AgGe2O2(AsO4) [C2/c] by r2SCAN meta-GGA -> electric field gradient V$_{zz}$ at Ag 5.93 ×10²¹ V/m², asymmetry parameter of the electric field gradient at Ag 0.25, electric field gradient V$_{zz}$ at Ge -7.19 ×10²¹ V/m², asymmetry parameter of the electric field gradient at Ge 0.42, magnitude of C$_Q$(Ge) 34.1 MHz, Ge NQR frequency ν$_{NQR}$ (highest line) 5.60 MHz
tetragonal K$_2$PdBr$_2$Cl$_4$ [No. 139] by r2SCAN+rVV10 -> electric field gradient V$_{zz}$ at K 0.187 ×10²¹ V/m², asymmetry parameter of the electric field gradient at K 0.00, magnitude of C$_Q$(K) 0.272 MHz, K NQR frequency ν$_{NQR}$ (highest line) 0.136 MHz, electric field gradient V$_{zz}$ at Br 55.8 ×10²¹ V/m², asymmetry parameter of the electric field gradient at Br 0.00
monoclinic C$_{11}$H$_{13}$FO$_4$ [No. 5] by r2SCAN+rVV10 -> electric field gradient V$_{zz}$ at F 27.2 ×10²¹ V/m², asymmetry parameter of the electric field gradient at F 0.17
ScAu2Al2 [P4/nmm] by r2SCAN meta-GGA -> electric field gradient V$_{zz}$ at Sc 2.03 ×10²¹ V/m², asymmetry parameter of the electric field gradient at Sc 0.00, magnitude of C$_Q$(Sc) 10.8 MHz, Sc NQR frequency ν$_{NQR}$ (highest line) 2.31 MHz
cubic Ho$_3$Au$_3$Sb$_4$ [No. 220] by r2SCAN meta-GGA -> electric field gradient V$_{zz}$ at Sb -23.1 ×10²¹ V/m², asymmetry parameter of the electric field gradient at Sb 0.00, magnitude of C$_Q$(Sb) 303 MHz, Sb NQR frequency ν$_{NQR}$ (highest line) 90.9 MHz
YbOs2Si2 [I4/mmm] by r2SCAN meta-GGA -> electric field gradient V$_{zz}$ at Si 1.75 ×10²¹ V/m², asymmetry parameter of the electric field gradient at Si 0.01
tetragonal Sc$_2$MnGeC [No. 123] by r2SCAN meta-GGA -> electric field gradient V$_{zz}$ at C 0.06 ×10²¹ V/m², asymmetry parameter of the electric field gradient at C 0.54
Pd6AgGa [P4/mmm] by r2SCAN meta-GGA -> electric field gradient V$_{zz}$ at Ag 0.81 ×10²¹ V/m², asymmetry parameter of the electric field gradient at Ag 0.00, electric field gradient V$_{zz}$ at Ga -1.36 ×10²¹ V/m², asymmetry parameter of the electric field gradient at Ga 0.00, magnitude of C$_Q$(Ga) 5.61 MHz, Ga NQR frequency ν$_{NQR}$ (highest line) 2.80 MHz
tetragonal Cu$_2$HgF$_8$ [No. 124] by r2SCAN meta-GGA -> electric field gradient V$_{zz}$ at Cu -23.6 ×10²¹ V/m², asymmetry parameter of the electric field gradient at Cu 0.03, magnitude of C$_Q$(Cu) 126 MHz, Cu NQR frequency ν$_{NQR}$ (highest line) 62.8 MHz, electric field gradient V$_{zz}$ at F 20.4 ×10²¹ V/m², asymmetry parameter of the electric field gradient at F 0.29
KYTi2O6 [C2/c] by r2SCAN meta-GGA -> electric field gradient V$_{zz}$ at Ti -3.53 ×10²¹ V/m², asymmetry parameter of the electric field gradient at Ti 0.28, magnitude of C$_Q$(Ti) 21.1 MHz, Ti NQR frequency ν$_{NQR}$ (highest line) 4.49 MHz
monoclinic TlFe$_2$AuI$_8$ [No. 12] by r2SCAN+U+rVV10 -> electric field gradient V$_{zz}$ at Tl -8.72 ×10²¹ V/m², asymmetry parameter of the electric field gradient at Tl 0.18, electric field gradient V$_{zz}$ at Fe -1.21 ×10²¹ V/m², asymmetry parameter of the electric field gradient at Fe 0.67
KMnCrSe3 [P21/m] by r2SCAN meta-GGA -> electric field gradient V$_{zz}$ at K -0.99 ×10²¹ V/m², asymmetry parameter of the electric field gradient at K 0.39, magnitude of C$_Q$(K) 1.44 MHz, K NQR frequency ν$_{NQR}$ (highest line) 0.738 MHz, electric field gradient V$_{zz}$ at Mn -2.72 ×10²¹ V/m², asymmetry parameter of the electric field gradient at Mn 0.07
Ba4Cu3ScO9 [Pm-3n] by r2SCAN meta-GGA -> electric field gradient V$_{zz}$ at Ba -11.6 ×10²¹ V/m², asymmetry parameter of the electric field gradient at Ba 0.00, magnitude of C$_Q$(Ba) 66.2 MHz, Ba NQR frequency ν$_{NQR}$ (highest line) 33.1 MHz, electric field gradient V$_{zz}$ at Cu 4.75 ×10²¹ V/m², asymmetry parameter of the electric field gradient at Cu 0.28
hexagonal Ta$_2$VMn$_3$ [No. 194] by r2SCAN meta-GGA -> electric field gradient V$_{zz}$ at Ta -2.93 ×10²¹ V/m², asymmetry parameter of the electric field gradient at Ta 0.30, magnitude of C$_Q$(Ta) 225 MHz, Ta NQR frequency ν$_{NQR}$ (highest line) 47.7 MHz, electric field gradient V$_{zz}$ at V -2.51 ×10²¹ V/m², asymmetry parameter of the electric field gradient at V 0.21
NaMnPaSe4 [Imma] by r2SCAN+rVV10 -> electric field gradient V$_{zz}$ at Na -1.07 ×10²¹ V/m², asymmetry parameter of the electric field gradient at Na 0.38, magnitude of C$_Q$(Na) 2.70 MHz, Na NQR frequency ν$_{NQR}$ (highest line) 1.38 MHz, electric field gradient V$_{zz}$ at Mn -1.88 ×10²¹ V/m², asymmetry parameter of the electric field gradient at Mn 0.68
trigonal SrYAu$_2$Ge$_2$ [No. 164] by r2SCAN meta-GGA -> electric field gradient V$_{zz}$ at Ge -5.22 ×10²¹ V/m², asymmetry parameter of the electric field gradient at Ge 0.00, magnitude of C$_Q$(Ge) 24.7 MHz, Ge NQR frequency ν$_{NQR}$ (highest line) 4.12 MHz
monoclinic Zr$_4$CoNiP$_2$ [No. 6] by r2SCAN meta-GGA -> electric field gradient V$_{zz}$ at Co -1.49 ×10²¹ V/m², asymmetry parameter of the electric field gradient at Co 0.79, magnitude of C$_Q$(Co) 15.2 MHz, Co NQR frequency ν$_{NQR}$ (highest line) 3.04 MHz, electric field gradient V$_{zz}$ at Ni 1.83 ×10²¹ V/m², asymmetry parameter of the electric field gradient at Ni 0.63
Mn5Si2O10 [P21/c] by r2SCAN+U -> electric field gradient V$_{zz}$ at Si -1.23 ×10²¹ V/m², asymmetry parameter of the electric field gradient at Si 0.27
rhombohedral bismuth ferrite [No. 167] by r2SCAN+U -> electric field gradient V$_{zz}$ at Bi 39.3 ×10²¹ V/m², asymmetry parameter of the electric field gradient at Bi 0.00, magnitude of C$_Q$(Bi) 401 MHz, Bi NQR frequency ν$_{NQR}$ (highest line) 66.9 MHz, electric field gradient V$_{zz}$ at Fe 1.77 ×10²¹ V/m², asymmetry parameter of the electric field gradient at Fe 0.00
rhombohedral Sc$_3$Pd$_4$In [No. 166] by r2SCAN meta-GGA -> electric field gradient V$_{zz}$ at In 1.01 ×10²¹ V/m², asymmetry parameter of the electric field gradient at In 0.00, magnitude of C$_Q$(In) 18.9 MHz, In NQR frequency ν$_{NQR}$ (highest line) 3.15 MHz
tetragonal YRu$_2$SiP [No. 107] by r2SCAN meta-GGA -> electric field gradient V$_{zz}$ at Si 2.73 ×10²¹ V/m², asymmetry parameter of the electric field gradient at Si 0.00, electric field gradient V$_{zz}$ at P 2.23 ×10²¹ V/m², asymmetry parameter of the electric field gradient at P 0.00
orthorhombic Cs$_2$MnVSe$_4$ [No. 70] by r2SCAN+rVV10 -> electric field gradient V$_{zz}$ at Cs 1.71 ×10²¹ V/m², asymmetry parameter of the electric field gradient at Cs 0.89, magnitude of C$_Q$(Cs) 0.142 MHz, Cs NQR frequency ν$_{NQR}$ (highest line) 0.028 MHz, electric field gradient V$_{zz}$ at Mn -3.33 ×10²¹ V/m², asymmetry parameter of the electric field gradient at Mn 0.05
tetragonal Ti$_2$WPd [No. 123] by r2SCAN meta-GGA -> electric field gradient V$_{zz}$ at Pd 8.92 ×10²¹ V/m², asymmetry parameter of the electric field gradient at Pd 0.00, magnitude of C$_Q$(Pd) 142 MHz, Pd NQR frequency ν$_{NQR}$ (highest line) 42.7 MHz
monoclinic Fe$_3$Ni$_6$Ga [No. 11] by r2SCAN meta-GGA -> electric field gradient V$_{zz}$ at Ga 2.24 ×10²¹ V/m², asymmetry parameter of the electric field gradient at Ga 0.82, magnitude of C$_Q$(Ga) 9.26 MHz, Ga NQR frequency ν$_{NQR}$ (highest line) 5.12 MHz